First-principles data

r2SCAN+rVV10 shifted to the HSE06 gap run on CuI2Cl in No. 11 finished: RI at 589 nm (vibration direction 36° from a) = 2.12, refractive index along the b axis at 589 nm = 4.03, n(589 nm) at 48° from c = 4.50
r2SCAN+rVV10 run on Tl2TbDyS4 in No. 10 finished: nearest-neighbour bond length d(Dy–S) = 2.74 Å, nearest-neighbour bond length d(Tb–S) = 2.75 Å, nearest-neighbour bond length d(Tl–S) = 3.21 Å